Calculated properties

We ran r2SCAN+U on CrVO4-type TiPO4 (space group Cmcm) and found that its avg. Bader charge (Ti) is 2.14 e, its avg. Bader charge (P) is 3.89 e and its avg. Bader charge (O) is -1.51 e. We ran r2SCAN+U on CoFeV4O12 (space group P1) and found that its avg. Bader charge (Co) is 1.52 e, its avg. Bader charge (Fe) is 1.60 e, its avg. Bader charge (V) is 2.31 e and its avg. Bader charge (O) is -1.03 e. We ran r2SCAN on YNi4Sn12 (space group Im-3) and found that its avg. Bader charge (Y) is 1.60 e, its avg. Bader charge (Ni) is -0.60 e and its avg. Bader charge (Sn) is 0.07 e. We ran r2SCAN+rVV10 on Na3USb3Se8 (space group R-3m) and found that its avg. Bader charge (Na) is 0.85 e, its avg. Bader charge (U) is 1.95 e, its avg. Bader charge (Sb) is 1.09 e and its avg. Bader charge (Se) is -0.97 e. When intermetallic TiFe2Al5 (space group I4/mmm) is calculated with r2SCAN, the avg. Bader charge (Ti) is 0.86 e, the avg. Bader charge (Fe) is -1.08 e and the avg. Bader charge (Al) is 0.26 e. We ran r2SCAN+rVV10 on C10H14N4O2 (space group Cc) and found that its avg. Bader charge (C) is 0.36 e, its avg. Bader charge (H) is 0.15 e, its avg. Bader charge (O) is -1.24 e and its avg. Bader charge (N) is -0.82 e. When the sodium thallium tin oxide Na3Tl3SnO8 (space group R-3m) is calculated with r2SCAN, the avg. Bader charge (Na) is 0.88 e, the avg. Bader charge (Tl) is 1.54 e, the avg. Bader charge (Sn) is 2.46 e and the avg. Bader charge (O) is -1.21 e. We ran r2SCAN on the hafnium cobalt carbide HfCoC (space group P-62m) and found that its avg. Bader charge (Hf) is 1.77 e, its avg. Bader charge (Co) is -0.11 e and its avg. Bader charge (C) is -1.67 e.